With r2SCAN shifted to the HSE06 gap, we obtain for BiLiO₃ (Pccn, No. 56) a refractive index at 589 nm (along a) of 2.51, a refractive index at 589 nm (along b) of 2.46 and a refractive index at 589 nm (along c) of 2.54.
Calculations on Tl3U2NpSe6 (C2/m) with r2SCAN+rVV10 yield a volume of 30 Å³ per atom.
With r2SCAN meta-GGA, we obtain for RhPt3 (Cmmm) a sizes of spin moments (with spin-orbit coupling, Rh) of 0.42 μB, a sizes of spin moments (with spin-orbit coupling, Pt) of 0.21 μB and a net spin moment (with spin-orbit coupling) of 1.01 μB per formula unit.
With CCSD(T) embedded in RPA+, we obtain for Fe diffusing interstitially in SiO₂ (α-quartz, q=+1, unpaired electrons: 3) (remark: The program warned of embedding_open_shell_cut; this method missed its lab check) a migration barrier (along [0 0 1]) of 0.20 eV.
With DD-r2SCANH, we obtain for Ca4ZnCdAs4 (Cm) a calculated band gap of 1.8 eV.
With r2SCAN+rVV10, we obtain for Laves phase CsBi2 (Fd-3m) a bulk modulus of 32 GPa.
With r2SCAN+rVV10, we obtain for As2S3 (P31) a formation energy of -0.1 eV per atom. In the lab, As2S3 (α, orpiment, P21/c) shows a formation enthalpy of -85.8 kJ/mol (298.15 K).
With r2SCAN meta-GGA, we obtain for Al₃NiSc₄ (P4/mmm, No. 123) a shear modulus of 42.9 GPa, a Young's modulus of 111 GPa, a Poisson ratio of 0.29, a density of 3.62 g/cm³, a hydrostatic bulk modulus of 87.8 GPa and a universal anisotropy index of 4.0.